First-principles data

| crystal | symmetry | functional | remark | result |
|---|---|---|---|---|
| CaMn₂O₈ | P3̄m1, #164 | HSE06+D3 | doubtful: it relaxed to a cell whose proportions differ from the given one's by over 8% | unit-cell volume (Z = 1) 177.0 Å³; volume per atom 16.09 Å³ |
| Ge₄Si | C2/m, #12 | DFT-LDA | - | volume of the conventional unit cell 434.7 Å³; number of formula units Z 4; volume per atom 21.73 Å³ |
| Zr2NC | R-3m | MACE-MPA-0 (machine-learned potential) | - | volume of the conventional unit cell (hexagonal axes) 151.2 Å³; number of formula units Z 3 |
| HgCd₃S₂Se₂ | R3m, #160 | HSE06 hybrid DFT | - | unit-cell volume (hexagonal axes) 655.7 Å³; number of formula units Z 3 |
| Y₂CuGe₄O₁₂ | P1̄, #2 | r2SCAN meta-GGA | - | volume of the conventional unit cell 251.2 Å³; number of atoms in the cell 19 |
| AlSb | - | r2SCANh | - | cell volume V 234.3 Å³; number of formula units Z 4; volume per atom 29.29 Å³ |
| ScGeO₂(BO₃) | P2₁/c, #14 | r2SCAN meta-GGA | - | unit cell volume 620.8 Å³; number of formula units Z 8 |
| NH4GeCl3 | Pna21 | r2SCAN+rVV10 | - | volume of the unit cell (36 atoms) 593.3 Å³; volume per atom 16.48 Å³ |
| Hf₃ZrCN₃ | Pm3̄m, #221 | SevenNet-l3i5 (machine-learned potential) | - | volume of the conventional unit cell 96.23 Å³; number of atoms in the cell 8 |
| Zn₃V₂O₈ | Cmce, #64 | r2SCAN meta-GGA | - | unit cell volume 578.8 Å³; number of formula units Z 4 |
| cubic perovskite PbSnO₃ | - | DFT (PBEsol) | - | conventional cell volume (Z = 1) 69.28 Å³ |
| InAl₄AsSb₄ | Imm2, #44 | DFT (PBEsol) | - | unit cell volume 579.4 Å³; number of formula units Z 2 |